tetragonal Ba2Pd4Ge3Sb (space group P-4m2, No. 115) by DFT (r2SCAN) => main component Vzz of the EFG tensor at Ba -0.55 ×10²¹ V/m², Ba-site field-gradient asymmetry parameter 0.75, magnitude of the Ba quadrupole coupling constant 3.13 MHz, highest NQR transition frequency for Ba 1.70 MHz, main component Vzz of the EFG tensor at Sb -21.4 ×10²¹ V/m², Sb-site field-gradient asymmetry parameter 0.00
La6As3TeSe2 (space group C2/m) by r2SCAN+rVV10 (remark: metallic, and in good metals electrons carry most of the heat) => ratio of bulk modulus to shear modulus 1.78, compressional wave velocity 4.44 km/s, transverse wave speed cT 2.52 km/s, Debye-averaged speed of sound 2.80 km/s, Debye temp. 269 K, minimum lattice thermal conductivity 0.55 W m-1 K-1
Ti5Bi (space group Cmmm) by DFT (r2SCAN) => shear modulus 45.0 GPa, Young modulus 117 GPa, lateral contraction ratio ν 0.31, theoretical density 6.68 g/cm3, bulk modulus 101 GPa, universal anisotropy index A^U 3.5
triclinic SbPS4 (space group P-1, No. 2), As_S, site 2i at 0.2 0.87 0.75 by r2SCAN+rVV10 with HSE06 band edges => number of unpaired electrons per defect of charge +1 0.00, number of unpaired electrons per defect of charge 0 1, number of unpaired electrons per defect of charge -1 0.00